Simulation summary

TiTa₆V₁₂WS₃₈ (space group P1) was studied in r2SCAN, where its mass density equals 4.65 g cm⁻³, its energy relative to competing phases equals 16 meV atom⁻¹, its crystal binding energy relative to isolated atoms equals 5.09 eV/atom and its electronic DOS g(E_F) equals 0.05 per eV per atom.

Within r2SCAN+rVV10 with HSE06 band edges, Si_B in Tl₃BSe₃ (space group P2₁/m) is found to have a no-phonon line energy for hole trapping by the defect in charge state 0 of 0.66 eV, a lattice relaxation energy for hole capture by the 0 charge state of 0.44 eV, an avg. phonon energy (h⁺ capture at q = 0) of 19 meV, a HR factor S, lower limit (h⁺ capture, charge state 0) of 22.6 and a classical barrier for nonradiative hole capture in charge state 0 of 0.03 eV.

Nbᵢ in Mg₂NbN₃ (magnesium niobium nitride) (space group C2/c) was studied in r2SCAN with HSE06 band edges (remark: further charges may be stable), where its number of unpaired electrons (q = +5) equals 0.00, its number of unpaired electrons (q = +3) equals 0.00, its number of unpaired electrons (q = +2) equals 1 and its number of unpaired electrons (q = 0) equals 3.

Ti₂MnIr₂AgAl₂ (space group P-4m2) was studied in r2SCAN (remark: metallic, and in good metals electrons carry most of the heat), where its B/G equals 2.01, its longitudinal sound velocity equals 5.78 km/s, its v_t equals 3.16 km/s, its mean sound speed equals 3.53 km/s, its θ_D equals 434 K and its minimum lattice thermal conductivity κ_min equals 1.1 W/(m·K).

Within r2SCAN+rVV10, C4H16I4N2O2Pb (space group P21/c) is found to have a C11 of 27.5 GPa, a C12 of 12.9 GPa, a C13 of 10.2 GPa, a C22 of 39.7 GPa, a C23 of 10.2 GPa and a C33 of 28.4 GPa.

Within MACE-MPA-0 (machine-learned potential), MgLu2HfO6 (space group R3) is found to have a lowest q = 0 optical phonon frequency ν_opt (minus sign if imaginary) of 112.2 cm⁻¹.

Within r2SCAN, the Sc-Pd-Ga compound ScPd₅Ga (space group P4/mmm) is found to have an ε_2^inter(3 eV) of 16 and an ε_2^inter(5 eV) of 6.9.

the Sc-Co-Al compound Sc₃Co₄Al (space group Pmmm) was studied in r2SCAN, where its largest on-site spin moment (sphere-integrated) equals 1.12 μB.

Cs_K in KBS₂ (space group R-3c) (1 in 6) was studied in HSE06, where its lattice constant a equals 15.83 Å, its lattice constant c equals 8.887 Å, its mean dopant-site bond length (CN = 9) equals 3.601 Å and its volumetric strain based on volume per atom equals 4.204 %.

Zr_Sc in ScI₃ (scandium iodide) (space group R-3) was studied in r2SCAN+rVV10 with HSE06 band edges, where its PL band width W(300 K) for hole capture by the 0 state equals 0.36 eV.

C₉H₅F₃MoO₃ (space group P1) (at 4 GPa) was studied in rVV10, where its calculated VBM–CBM gap equals 2.9 eV.

Within r2SCAN+U, CeCoO₃ (cerium cobalt oxide) (space group Cmcm) is found to have a separation of the two highest valence bands in the VBM spin channel of 0.00 eV.

Within OFR2, La2Ru4AlIn3B2 (space group I4mm) is found to have a formation energy from the elements of -0.5 eV/atom.

Within r2SCAN, the (001) surface of LaNi2Ge2 (space group I4/mmm) (ending in half a plane of La over Ge) is found to have a surface energy per unit area of 1.3 J/m².

Cr₅Te₆Se₂ (space group C2/m) was studied in r2SCAN, where its shear modulus equals 24.3 GPa, its Young's modulus (Y) equals 61.4 GPa, its Poisson ratio equals 0.26, its mass density equals 6.07 g cm⁻³, its bulk modulus (K) equals 41.9 GPa and its A^U equals 0.42.

Within SCAN, ScAg₂InO₄ (scandium silver indium oxide) (space group P-3m1) is found to have a calculated VBM–CBM gap of 1.2 eV.

the Mg-Pd-Sn compound Mg₆Pd₂Sn (space group Immm) was studied in r2SCAN, where its DOS(E_F) equals 0.37 per eV per atom.

CuCd₂GaTe₄ (copper cadmium gallium telluride) (space group I-42m) was studied in HSE06, where its formation energy from the elements equals -0.5 eV/atom.

The (110) surface of ZrNH (space group F-43m) (3.5 Å film) was studied in HSE06, where its surface energy per unit area equals 1.1 J/m².

Sr₂Fe₃O₃S₂ (space group Pbam) was studied in HSE06, where its net magnetization equals 1.2 Bohr magnetons per atom.

Within r2SCAN, V_Bi⁰ in Bi₂(SeO₃)₃ (space group P2₁/c) (site 4e at 0.15 0.14 0.34, Bi-rich) is found to have a formation energy before relaxation of 9.37 eV and a change in total magnetic moment of 1 μB.

Interstitial Ar in monoclinic HfO2 (space group P21/c) (in the growth that favours it most) was studied in r2SCAN with HSE06 band edges, where its E_form at the VBM (q = +2) equals 3.78 eV, its E_form at the VBM (q = +1) equals 5.49 eV, its E_form at the VBM (q = 0) equals 6.76 eV, its E_form at the VBM (q = -1) equals 12.04 eV and its E_form at the VBM (q = -2) equals 18.13 eV.

Within HSE06, Li₄RhSnO₆ (lithium rhodium tin oxide) (space group C2) is found to have a highest Rh on-site moment magnitude within atom-centered spheres of 0.58 μB and a highest O on-site moment magnitude within atom-centered spheres of 0.11 μB.

Within HSE06 + SOC, holes in MgCd₂S₃ (magnesium cadmium sulfide) (space group Imm2) is found to have a peak τ-scaled power factor σS²/τ at 300 K of 16 ×10¹⁰ W/(m K² s), a peak τ-scaled power factor σS²/τ at 600 K of 47 ×10¹⁰ W/(m K² s) and a peak τ-scaled power factor σS²/τ at 900 K of 75 ×10¹⁰ W/(m K² s).